monoclinic La$_4$GeBiSe$_2$ [P2/m] was studied in r2SCAN+rVV10, where its reflectance (450 nm) equals 33 %, its reflectance (550 nm) equals 31 %, its reflectance (633 nm) equals 30 % and its reflectance (650 nm) equals 30 %. Within r2SCAN+U, NaTlNpBr6 [P-31c] is found to have an energy above hull of 8 meV/atom and a density of 4.65 g/cm³. rhombohedral ZnRhF$_6$ [R$\bar{3}$] was studied in HSE06, where its largest spin moment on one atom equals 0.686 μB. Within r²SCAN, tetragonal La$_6$NiAg [I4/mmm] is found to have a mean Bader charge (La) of 0.47 e, a mean Bader charge (Ni) of -1.47 e and a mean Bader charge (Ag) of -1.37 e. Within r2SCAN with HSE06's shift, amorphous Hf37Zr36Al27 oxide (remark: a learned potential made the glass) is found to have a calculated Tauc gap of 5.40 eV and a refractive index at 633 nm of 2.031. tetragonal Mg$_2$Co$_5$InB$_2$ [P4/mbm] was studied in r²SCAN, where its quadrupole coupling size (In) equals 74.0 MHz, its highest NQR line (In) equals 12.3 MHz, its field gradient Vzz (B) equals 0.51 ×10²¹ V/m², its field gradient's asymmetry (B) equals 0.67, its quadrupole coupling size (B) equals 0.499 MHz and its highest NQR line (B) equals 0.267 MHz. Holes in ε-Tm$_2$S$_3$ was studied in HSE06, where its highest power factor over relaxation time (300 K) equals 12 ×10¹⁰ W/(m K² s), its highest power factor over relaxation time (600 K) equals 33 ×10¹⁰ W/(m K² s) and its highest power factor over relaxation time (900 K) equals 47 ×10¹⁰ W/(m K² s). Na2UO3 [C2/m] was studied in MACE-MPA-0+D3(BJ) (machine-learned potential), where its lowest optical phonon at the zone centre (negative if imaginary) equals 89.19 cm⁻¹. Within r²SCAN, Pd5CuZn6 [Cmmm] is found to have a unscreened plasma energy of free electrons of 7.06 eV, a least unscreened plasma energy over polarisations of 6.03 eV, a plasmonic quality −ε1/ε2 at 633 nm of 1.0, a sunlight absorbed by an opaque piece of 29 %, a daylight through a 10 nm film of 43 % and a width of hyperbolic range of 0.00 eV. Within r²SCAN, tetragonal Li$_2$RaGeSe$_4$ [I$\bar{4}$2m] (-1.6% biaxial strain in the (001) plane) is found to have a lowest optical phonon at the zone centre (negative if imaginary) of 54.46 cm⁻¹. rhombohedral Mn$_2$GaC [R$\bar{3}$m] was studied in r²SCAN, where its resistivity times mean free path along worst axis equals 37.3 ×10⁻¹⁶ Ω m². Within r²SCAN, trigonal ordered Sn$_2$CdS$_{0.5}$Te$_{2.5}$ [P3m1] (on the lattice of Sn4Ge2STe5) is found to have a mean distance to the nearest neighbour of 2.967 Å and a mean distance from the Cd site to its 6 nearest neighbours of 3.032 Å. Within r²SCAN, LaHf2NbN4 [R-3m] is found to have a bulk modulus of 232 GPa. monoclinic Ti$_4$CO [P2/m] was studied in rev-vdW-DF2, where its volume equals 12.5 Å³/atom. An In-on-Co substitution (In$_{\mathrm{Co}}$) in FeSi-type CoSi (1 in 16) was studied in MACE-MPA-0 (machine-learned potential), where its substitution energy equals 4.82 eV. Within r2SCAN+rVV10, bilayer Zr$_2$PS$_2$ (remark: this method failed a lab check: work of separation) is found to have a work of separation of 0.324 J/m². Within r2SCAN+U, orthorhombic Li$_5$CrCl$_8$ [Cmmm] is found to have a mean spins with what they induce (Cr) of 3 μB. Within PBEsol, orthorhombic ordered KLiTe$_{0.5}$Se$_{0.5}$ [Pmc2$_1$] is found to have a hole mass (harmonic mean over directions) of 0.645 m_e, a shear modulus (Hill average) of 15.06 GPa, a Young's modulus (Hill average) of 37.11 GPa, a highest zone-centre vibration of the computed cell of 316.7 cm⁻¹, an energy of mixing from KLiTe and KLiSe in the Pnma structure of 13.26 meV/atom and a Poisson's ratio (Hill average) of 0.232. hexagonal Co(0001) covered by IrO$_2$(100) was studied in r2SCAN+rVV10, where its work of separation equals 3.56 J/m², its shortest distance across equals 1.92 Å and its contact potential equals 1.23 eV. rhombohedral SbN$_9$ [R$\bar{3}$] (at 1 GPa) was studied in HSE12s, where its calculated smallest direct gap equals 3.728 eV and its median energy of the optical transitions equals 6.746 eV. Within rVV10, triclinic Tl$_3$Ga$_3$SeS$_2$Te$_3$ [P1] (at 2 GPa) is found to have a lowest optical phonon at the zone centre (negative if imaginary) of 29.59 cm⁻¹. Within PBEsol, trigonal ordered LiBa$_{0.5}$Ca$_{0.5}$As [P$\bar{3}$m1] is found to have an elastic Debye temperature of 328.5 K. Within r²SCAN, BaNiZrS3 [Cmcm] is found to have a bulk over shear modulus of 1.79, a longitudinal sound speed of 5.14 km/s, a transverse sound speed of 2.91 km/s, a mean sound speed of 3.24 km/s, a Debye temperature of 351 K and a minimum lattice thermal conductivity of 0.81 W/(m K). tetragonal NaRhBi [P4/nmm] was studied in r²SCAN, where its colour CIELAB (L*) equals 72, its colour CIELAB (a*) equals 1, its colour CIELAB (b*) equals 6 and its colour CIELAB (C*) equals 6.